Simulation summary

[MACE-MPA-0 (machine-learned potential)] Ni₄Pt₅Rh (space group P4/mmm) (remark: without LO-TO splitting): highest-frequency Γ mode without LO–TO splitting = 227 1/cm
[r2SCAN meta-GGA] Rh₂ZnSe₄ (space group Fd3̄m), self-trapped hole (STH) (remark: no self-trapped carrier was found): trapping energy = 0.00 eV